DFT results

Rb2FeCl6 (space group I4/mmm)
functional: PBE
total magnetic moment: 2.00 μB per formula unit

WTiLa<sub>2</sub>S<sub>6</sub> (space group P2<sub>1</sub>/m, monoclinic)
functional: r2SCAN+rVV10
magnetic moment: 0.00 μB/formula unit

scheelite-type silver periodate
functional: r2SCAN+rVV10
net moment: 0.00 μB/formula unit

WLa<sub>2</sub>O<sub>5</sub> (space group Cm, monoclinic)
functional: r²SCAN
total magnetic moment: 0.00 μB per formula unit

CeHCl<sub>2</sub> (space group P6<sub>3</sub>/mmc, hexagonal)
functional: TM
remark: other calculations of this phase find no net moment
total magnetic moment: 1.0 μB per formula unit

PtCeSi<sub>2</sub> (space group P4/nmm, tetragonal)
functional: r²SCAN
total spin moment: 0.00 μB per formula unit

Cu<sub>2</sub>BaO<sub>2</sub> (space group I4<sub>1</sub>/amd, tetragonal)
functional: r²SCAN
net magnetic moment: 0.00 μB per formula unit

calcium tantalum oxynitride (space group Pmc2<sub>1</sub>, orthorhombic)
functional: r²SCAN
magnetic moment per formula unit: 0.00 μB

Pt<sub>8</sub>NbTi (space group P-4m2, tetragonal)
functional: r²SCAN
net moment per formula unit: 0.00 μB

CuCo<sub>2</sub> (space group I4/mmm, tetragonal)
functional: PBEsol
remark: another spin order may be lower
net moment: 3.03 μB/formula unit

Cu<sub>6</sub>Ni (space group R-3m, rhombohedral)
functional: r²SCAN
total spin moment: 0.00 μB/formula unit

Ce2AsO2 (space group I4/mmm)
functional: r²SCAN
remark: the magnetic order is undecided
net magnetic moment: 0.00 μB/formula unit

WMoO4 (space group P-1)
functional: r²SCAN
net moment: 0.00 μB per formula unit

α-LiFeO2-type lithium indium oxide
functional: r²SCAN
magnetic moment: 0.00 μB per formula unit

Y4Cr2NbSbO14 (space group P2221)
functional: r2SCAN+U
remark: the magnetic order is undecided
magnetic moment: 6.00 μB/formula unit

Ni<sub>2</sub>LaCaO<sub>6</sub> (space group Fm-3m, cubic)
functional: PBEsol
remark: another spin order may be lower
net magnetic moment: 0.90 μB/formula unit

CrTaTe₄ (space group No. 187)
functional: LDA
magnetic moment: 0.00 μB/formula unit

Li2Cu4TiWTe8 (space group I-4m2)
functional: r²SCAN
net moment: 0.00 μB/formula unit

Fe<sub>2</sub>Co<sub>3</sub>F<sub>15</sub> (space group P-1, triclinic)
functional: r2SCAN+U
magnetic moment: 0.00 μB/formula unit

La<sub>6</sub>PoO<sub>12</sub> (space group R-3, rhombohedral)
functional: r²SCAN
total magnetic moment: 0.00 μB/formula unit

rubidium lithium molybdate (space group I-4, tetragonal)
functional: r²SCAN
total spin moment: 0.00 μB per formula unit

TiVO4 (space group P42/m)
functional: r²SCAN
remark: the magnetic order is undecided
total spin moment: 1.00 μB per formula unit

Sr3Mg2Cu2P4 (space group P-3m1)
functional: PBE
net moment: 0.00 μB/formula unit

AuCaAsO<sub>4</sub> (space group Cmcm, orthorhombic)
functional: r²SCAN
total spin moment: 0.00 μB per formula unit